Calculated properties

Compound, Space group, Method, Result
Nb2Pd9Te, "P4/mmm, no. 123", r2SCAN, elastic constant (C11) 250 GPa; elastic constant (C12) 143 GPa; elastic constant (C13) 124 GPa; elastic constant (C33) 209 GPa; elastic constant (C44) 42.2 GPa; elastic constant (C66) 94.9 GPa
Zr6PdZn5, "Immm, no. 71", r2SCAN, elastic constant (C11) 184 GPa; elastic constant (C12) 97.9 GPa; elastic constant (C13) 67.9 GPa; elastic constant (C22) 137 GPa; elastic constant (C23) 110 GPa; elastic constant (C33) 181 GPa